When the Fe-Ni-Pt compound FeNiPt2 (P4/mmm) is calculated with r2SCAN, the E_above_hull is 71 meV per atom, the cohesive energy of the solid is 5.40 eV/atom, the density of states at the Fermi level is 0.98 per eV per atom, the unrenormalized Sommerfeld coefficient γ_0 is 9.20 mJ/(mol K²), the theoretical density is 15.51 g/cm^3 and the energy of formation including the spin-orbit interaction is -0.223 eV/atom. When it is measured, the density is 15.39 g/cm³ (ferronickelplatinum, calculated from X-ray cell). We ran r2SCAN on Y4Al5Si6 (yttrium aluminum silicide) (Cmc2_1) and found that its E_above_hull is 84 meV per atom, its cohesive energy of the solid is 4.62 eV/atom, its density of states at the Fermi level is 0.38 per eV per atom, its unrenormalized Sommerfeld coefficient γ_0 is 13.3 mJ/(mol K²) and its theoretical density is 3.69 g/cm^3. When Cu2Au2Sb (copper gold antimonide) (P4/mbm) is calculated with r2SCAN, the E_above_hull is 134 meV per atom, the cohesive energy of the solid is 3.36 eV/atom, the density of states at the Fermi level is 0.33 per eV per atom, the unrenormalized Sommerfeld coefficient γ_0 is 3.85 mJ/(mol K²), the theoretical density is 12.73 g/cm^3 and the energy of formation including the spin-orbit interaction is 0.085 eV/atom. When Sr2Zn2O2SeS (P3m1) is calculated with r2SCAN, the S_vib(50 K) is 26.4 J/(mol K), the S_vib(100 K) is 82.4 J/(mol K), the S_vib(200 K) is 176.8 J/(mol K), the S_vib(298 K) is 244.8 J/(mol K), the S_vib(600 K) is 375.2 J/(mol K) and the S_vib(1000 K) is 475.2 J/(mol K).